Calculated properties

Compound  Symmetry  Functional  Result
Ga2O3  Pnma  GGA-PBEsol  cell volume V 236.2 Å³; number of formula units Z 4; volume per atom 11.81 Å³
Ca3MnBi2O9  P-3m1  r²SCAN  cell volume V (Z = 1) 206.6 Å³
Sc4Pb3Ge  Cm  r²SCAN  cell volume V (16 atoms) 378.9 Å³
CaYPt2  P4/mmm  GGA-PBEsol  cell volume V (Z = 1) 82.17 Å³
Cs3Au3Sb2  R-3m  r²SCAN  cell volume V (hexagonal axes) 903.8 Å³; number of formula units Z 3; volume per atom 37.66 Å³
Ba2Pd3In5  Ibam  r²SCAN  cell volume V (Z = 4) 1042 Å³
LuCuI4  P-3  HSE  cell volume V 1489 Å³; number of formula units Z 6
Pm3Al  P63/mmc  r²SCAN  cell volume V 230.3 Å³; number of formula units Z 2
MgSbS2I  C2/m  r²SCAN+rVV10  cell volume V 502.8 Å³; number of atoms in the cell 20; volume per atom 25.14 Å³
WC-type NbN  -  mBEEF  cell volume V (Z = 1) 21.39 Å³; volume per atom 10.69 Å³
LiAg4F5  I4/m  r²SCAN  cell volume V (20 atoms) 253.3 Å³; volume per atom 12.66 Å³
TlBaMnCl5  C2/c  r²SCAN+U+rVV10  cell volume V (32 atoms) 1074 Å³
LiGeO2F  Pbca  r²SCAN+rVV10  cell volume V (40 atoms) 361.2 Å³
La2Fe2SiGe3  Pm  PET-OMat-S (machine-learned potential)  cell volume V 152.4 Å³; number of formula units Z 1
Ni3Cu  Pm-3m  r²SCAN  cell volume V (4 atoms) 42.76 Å³
Ni4In5Sn3  P-43m  SOGGA  cell volume V 227.9 Å³; number of atoms in the cell 12